First-principles data

Within r²SCAN+rVV10, GaMoO₂ in #13 is found to have a density ρ of 7.24 g cm⁻³, a formation energy ΔEcp relative to the most competing phases of 263 meV atom⁻¹, an atomisation energy per atom of 5.18 eV/atom and a DOS(EF) of 0.16 per eV per atom.
Within r²SCAN+rVV10, Ca₃LaAsTe₂Se in #160 is found to have a density ρ of 4.65 g cm⁻³, a formation energy ΔEcp relative to the most competing phases of 43 meV atom⁻¹ and an atomisation energy per atom of 4.67 eV/atom.
Al₁₃P₂ in #166 was studied in r²SCAN, where its density ρ equals 1.877 g cm⁻³, its mean nearest-neighbour distance equals 2.429 angstrom, its lattice parameter a equals 8.246 angstrom, its c equals 18.60 angstrom and its Al-site bond distance averaged over the first neighbor shell equals 2.634 angstrom.
Ti₄Sb₂N in #139 was studied in r²SCAN, where its density ρ equals 6.17 g cm⁻³.
ZnV7O16 in P-4 was studied in r²SCAN+U, where its density ρ equals 3.46 g cm⁻³ and its formation energy ΔEcp relative to the most competing phases equals 67 meV atom⁻¹.
Ca₄InGa in #15 was studied in r²SCAN, where its density ρ equals 3.00 g cm⁻³.
Y₄InN₃ in #194 was studied in r²SCAN, where its density ρ equals 5.95 g cm⁻³, its formation energy ΔEcp relative to the most competing phases equals 31 meV atom⁻¹, its atomisation energy per atom equals 5.75 eV/atom and its DOS(EF) equals 0.23 per eV per atom.
Ruddlesden-Popper distrontium iridium tetroxide was studied in r²SCAN, where its density ρ equals 7.38 g cm⁻³, its formation energy ΔEcp relative to the most competing phases equals 7 meV atom⁻¹, its atomisation energy per atom equals 5.35 eV/atom and its DOS(EF) equals 0.33 per eV per atom.
Ba₆SrZnSn₈O₂₄ in #38 was studied in r²SCANh, where its density ρ equals 6.93 g cm⁻³ and its formation energy ΔEcp relative to the most competing phases equals 52 meV atom⁻¹.
a-Si₁₅.₉B₁₀.₆Zn₉.₃Na₄.₉O₅₉.₃ was studied in r²SCAN+rVV10 (remark: a learned potential made the glass), where its density ρ equals 2.723 g cm⁻³, its modulus of elasticity equals 50.216 GPa, its average coordination number of the cations equals 3.919, its bond length averaged over all bonds equals 1.790 angstrom and its formation energy per atom equals -2.519 eV/atom.
Cr₃Pt in #221 was studied in PBEsol, where its density ρ equals 11.88 g cm⁻³, its mean nearest-neighbour distance equals 2.589 angstrom, its lattice parameter a equals 3.661 angstrom and its Cr-site bond length averaged over the 12 nearest neighbours equals 2.589 angstrom.
hafnium titanate (HfTiO₄) in #19 was studied in r²SCAN, where its density ρ equals 6.77 g cm⁻³, its formation energy ΔEcp relative to the most competing phases equals 48 meV atom⁻¹ and its atomisation energy per atom equals 7.25 eV/atom. When HfTiO4 (Pbcn) is measured, the density is 7.21 g/cm³.
Within r²SCAN+D3(BJ), Te₅Se₃O₁₈ in #146 is found to have a density ρ of 5.503 g cm⁻³, a mean nearest-neighbour distance of 1.839 angstrom, a lattice parameter a of 9.198 angstrom, a c of 14.37 angstrom, an average nearest-neighbor distance around Te (CN = 4) of 1.967 angstrom and an average nearest-neighbor distance around Se (CN = 4) of 1.859 angstrom.
La₂ScInO₆ in #148 was studied in HSE06, where its density ρ equals 6.510 g cm⁻³, its mean nearest-neighbour distance equals 2.144 angstrom, its lattice parameter a equals 5.813 angstrom, its c equals 13.95 angstrom and its Sc-site bond length averaged over the 6 nearest neighbours equals 2.087 angstrom.
a-Si₃₂.₉Mg₃.₃O₅₃.₇N₁₀.₂ was studied in a learned potential, where its density ρ equals 2.441 g cm⁻³, its atomic density (N) equals 73.371 atoms/nm³ and its average coordination number of the cations equals 4.045.
a-Zn₂₁.₄Sn₁₁.₇Ga₈.₈O₅₈.₁ was studied in r²SCAN+rVV10 (remark: a learned potential made the glass), where its density ρ equals 5.91 g cm⁻³.
Cu₃AuGaAl₃O₈ in #166 was studied in r²SCAN, where its density ρ equals 6.64 g cm⁻³, its formation energy ΔEcp relative to the most competing phases equals 42 meV atom⁻¹ and its atomisation energy per atom equals 5.26 eV/atom.
Within HSE06, BaAl2TiO6 in R3 (R3 order with 67% unlike pairs) is found to have a density ρ of 4.164 g cm⁻³, a mean nearest-neighbour distance of 1.956 angstrom, a lattice parameter a of 4.970 angstrom and a c of 37.49 angstrom.
Within r²SCAN, CaNiGe3 in I4mm is found to have a density ρ of 5.82 g cm⁻³, a formation energy ΔEcp relative to the most competing phases of 15 meV atom⁻¹, an atomisation energy per atom of 4.11 eV/atom and a DOS(EF) of 0.31 per eV per atom.
Sc₂YN₃ in #71 was studied in PBEsol, where its density ρ equals 4.987 g cm⁻³, its mean nearest-neighbour distance equals 2.257 angstrom, its lattice parameter a equals 3.250 angstrom, its cell parameter along the b axis equals 4.629 angstrom, its c equals 9.775 angstrom and its Y-site bond length averaged over the 6 nearest neighbours equals 2.348 angstrom.
La₃YSe₈ in #8 was studied in PBEsol, where its density ρ equals 5.678 g cm⁻³, its mean nearest-neighbour distance equals 2.758 angstrom, its lattice parameter a equals 16.28 angstrom, its cell parameter along the b axis equals 5.285 angstrom, its c equals 8.239 angstrom and its lattice parameter β (conventional cell) equals 110.2 deg.
Within r²SCAN, dilithium acetylide (Li₂C₂) in #71 is found to have a density ρ of 1.35 g cm⁻³, a formation energy ΔEcp relative to the most competing phases of 11 meV atom⁻¹ and an atomisation energy per atom of 4.67 eV/atom. Experiment gives it a density of 1.31 g/cm³ (orthorhombic, X-ray).
HfNbB3 in Cmcm was studied in r²SCAN, where its density ρ equals 9.62 g cm⁻³, its formation energy ΔEcp relative to the most competing phases equals 13 meV atom⁻¹, its atomisation energy per atom equals 7.24 eV/atom and its DOS(EF) equals 0.14 per eV per atom.
NdAsSe in #11 was studied in r²SCAN+rVV10, where its density ρ equals 6.84 g cm⁻³ and its DOS(EF) equals 0.014 per eV per atom.